Computed values

Task: estimate the r2SCAN meta-GGA result for LaPd6Zn (P4/mmm).
Answer: Re εr at 633 nm wavelength 2.0 and dielectric loss factor ε″ at 633 nm wavelength 19

Q: What does r2SCAN meta-GGA give for Hf3Nb2Sn3 (P63/mcm)?
A: The Re εr at 633 nm wavelength is 4.3 and the dielectric loss factor ε″ at 633 nm wavelength is 26.

Task: estimate the r2SCAN meta-GGA result for SrMg2Zn3 (Cmcm).
Answer: Re εr at 633 nm wavelength -15 and dielectric loss factor ε″ at 633 nm wavelength 23

Q: What does r2SCAN meta-GGA give for LaPd3Rh4O12 (Im-3)?
A: The Re εr at 633 nm wavelength is 9.8 and the dielectric loss factor ε″ at 633 nm wavelength is 7.9.

Task: estimate the r2SCAN meta-GGA result for La2HfPt4Ge3 (P-4m2).
Answer: Re εr at 633 nm wavelength 2.4 and dielectric loss factor ε″ at 633 nm wavelength 14

Task: estimate the r2SCAN meta-GGA result for Ca2Pd5Zn4 (Fmmm).
Answer: Re εr at 633 nm wavelength -6.7 and dielectric loss factor ε″ at 633 nm wavelength 15

Q: What does r2SCAN meta-GGA give for V5Mo4Al (P4/mmm)?
A: The Re εr at 633 nm wavelength is -1.7 and the dielectric loss factor ε″ at 633 nm wavelength is 27.

Q: What does r2SCAN meta-GGA give for SrRuZnGa2 (P4/mmm)?
A: The Re εr at 633 nm wavelength is 13 and the dielectric loss factor ε″ at 633 nm wavelength is 8.7.

Q: What does r2SCAN meta-GGA give for BaRuIn3 (Pm-3m)?
A: The Re εr at 633 nm wavelength is 13 and the dielectric loss factor ε″ at 633 nm wavelength is 19.

Task: estimate the r2SCAN meta-GGA result for MgHfRuPt (F-43m).
Answer: Re εr at 633 nm wavelength -1.1 and dielectric loss factor ε″ at 633 nm wavelength 13

Task: estimate the r2SCAN meta-GGA result for La2Rh3PdGe4 (P-4m2).
Answer: Re εr at 633 nm wavelength -3.2 and dielectric loss factor ε″ at 633 nm wavelength 10

Q: What does r2SCAN meta-GGA give for Ti6IrZn (Pm-3)?
A: The Re εr at 633 nm wavelength is -7.0 and the dielectric loss factor ε″ at 633 nm wavelength is 25.

Q: What does r2SCAN meta-GGA give for Mg5Rh2AgIn2 (P4/mbm)?
A: The Re εr at 633 nm wavelength is -13 and the dielectric loss factor ε″ at 633 nm wavelength is 19.

Q: What does r2SCAN meta-GGA give for Y4ZnSe2S (P2/m)?
A: The Re εr at 633 nm wavelength is -1.2 and the dielectric loss factor ε″ at 633 nm wavelength is 8.7.

Q: What does r2SCAN meta-GGA give for Ba2Pd6SnGe (C2/m)?
A: The Re εr at 633 nm wavelength is 1.8 and the dielectric loss factor ε″ at 633 nm wavelength is 16.

Q: What does r2SCAN meta-GGA give for Ag3Sn (Fm-3m)?
A: The Re εr at 633 nm wavelength is -5.9 and the dielectric loss factor ε″ at 633 nm wavelength is 29.

Task: estimate the r2SCAN meta-GGA result for CaGaGe (C2/m).
Answer: Re εr at 633 nm wavelength 13 and dielectric loss factor ε″ at 633 nm wavelength 23

Q: What does r2SCAN meta-GGA give for La3Pt8Ag (R3m)?
A: The Re εr at 633 nm wavelength is 0.98 and the dielectric loss factor ε″ at 633 nm wavelength is 21.

Q: What does r2SCAN meta-GGA give for Ni3ZnB2 (C2/m)?
A: The Re εr at 633 nm wavelength is 2.5 and the dielectric loss factor ε″ at 633 nm wavelength is 20.

Q: What does r2SCAN+rVV10 give for Cu2MgSbSe4 (I-42m)?
A: The Re εr at 633 nm wavelength is 9.4 and the dielectric loss factor ε″ at 633 nm wavelength is 5.1.

Q: What does r2SCAN meta-GGA give for In7Sb (Fm-3m)?
A: The Re εr at 633 nm wavelength is -40 and the dielectric loss factor ε″ at 633 nm wavelength is 24.

Task: estimate the r2SCAN meta-GGA result for CuZnS2 (P-4m2).
Answer: Re εr at 633 nm wavelength -0.09 and dielectric loss factor ε″ at 633 nm wavelength 1.0

Task: estimate the r2SCAN meta-GGA result for La2PdAg (Amm2).
Answer: Re εr at 633 nm wavelength -2.9 and dielectric loss factor ε″ at 633 nm wavelength 12

Task: estimate the r2SCAN meta-GGA result for Sr3Zn2Ga (P4/mmm).
Answer: Re εr at 633 nm wavelength -8.3 and dielectric loss factor ε″ at 633 nm wavelength 12